Simulation summary

| crystal | symmetry | functional | result |
|---|---|---|---|
| La2AuCuGe2 | P-6m2 | SOGGA | unit cell volume (Z = 1) 131.8 Å³ |
| TaVSi2Sb2 | P4mm | AM05 | unit cell volume (Z = 1) 101.1 Å³; volume per atom 16.85 Å³ |
| orthorhombic lead zirconate titanate 50/50 (Pb2ZrTiO6) | Pmm2 | PET-MAD-S 1.6 (machine-learned potential) | unit cell volume 137.8 Å³; number of atoms in the cell 10 |
| FeNiB | Ima2 | PET-OMat-S (machine-learned potential) | unit cell volume (12 atoms) 107.0 Å³; volume per atom 8.915 Å³ |